DFT (PBEsol) gives Ge3SSeTe(010) [Cm, #8] (5.9 Å film) a surface formation energy of 0.43 J m-2. r2SCAN+rVV10 gives KAgMgSnO4(101) [P2_1/c, #14] a surface formation energy of 0.87 J m-2. DFT (r2SCAN) gives CsK2AlO3(110) [C2/m, #12] a surface formation energy of 0.39 J m-2. DFT (r2SCAN) gives pyrite-type magnesium ditelluride(210) a surface formation energy of 0.40 J m-2.